Ni$_{5}$Si$_{3}$ (space group Cmmm)
functional: r2SCAN
mass density: 7.345 g/cc
average nearest-neighbor distance ⟨d$_{NN}$⟩: 2.344 Å
a: 6.333 Å
cell length b: 7.341 Å
lattice parameter c: 3.673 Å
avg. 1NN shell distance (Ni site): 2.497 Å

Hf$_{2}$AlB (space group P6$_{3}$/mmc)
functional: r2SCAN
mass density: 9.16 g/cc
cohesive energy: 6.03 eV/atom
electronic density of states at the Fermi level N(E$_{F}$): 0.582 per eV per atom

zinc(II) sulfide (ZnS) (space group Pbam)
functional: r2SCAN
mass density: 4.09 g/cc
energy relative to competing phases: 17 meV per atom
cohesive energy: 3.18 eV/atom
observed: ZnS (phase not stated): density = 4.1 g/cm³; ZnS (zinc blende, F-43m): cohesive energy = 609 kJ/mol, or 3.16 eV per atom

SnCdSe$_{2}$ (space group P3m1)
functional: r2SCAN+rVV10
mass density: 5.231 g/cc
average nearest-neighbor distance ⟨d$_{NN}$⟩: 2.664 Å
a: 4.239 Å
lattice parameter c: 15.88 Å
avg. NN distance at the Cd site (3 neighbors): 2.540 Å

ScMnRhPt (space group F-43m)
functional: r2SCAN
mass density: 10.5 g/cc

CsIr(SO$_{4}$)$_{2}$ (space group C2/m)
functional: r2SCAN
mass density: 4.73 g/cc

TiRh$_{3}$In$_{2}$ (space group Cmmm)
functional: r2SCAN
mass density: 10.22 g/cc
energy relative to competing phases: 13 meV per atom
cohesive energy: 4.98 eV/atom
electronic density of states at the Fermi level N(E$_{F}$): 0.40 per eV per atom

In$_{31}$VTe$_{16}$S$_{32}$ (space group Cm)
functional: r2SCAN+rVV10
mass density: 4.50 g/cc
energy relative to competing phases: 51 meV per atom
cohesive energy: 3.44 eV/atom

NiAlO(AsO$_{4}$) (space group P-1)
functional: r2SCAN+U
mass density: 4.82 g/cc
energy relative to competing phases: 15 meV per atom

melt-quenched amorphous Zr$_{0.8}$Mg$_{0.12}$Sr$_{0.08}$O$_{x}$N$_{y}$ (N/(N+O) = 0.17)
functional: r2SCAN+rVV10
remark: a learned potential made the glass
ρ: 5.18 g/cc

Ti$_{4}$Ni$_{7}$AgAl$_{4}$ (space group P-43m)
functional: r2SCAN
mass density: 6.540 g/cc
average nearest-neighbor distance ⟨d$_{NN}$⟩: 2.526 Å
a: 5.922 Å
mean separation ⟨d⟩ between silver and its 8 closest neighbors: 2.631 Å
mean separation ⟨d⟩ between nickel and its 8 closest neighbors: 2.556 Å

CaAgSb (space group Pnma)
functional: r2SCAN
mass density: 5.98 g/cc
energy relative to competing phases: 7 meV per atom
cohesive energy: 3.30 eV/atom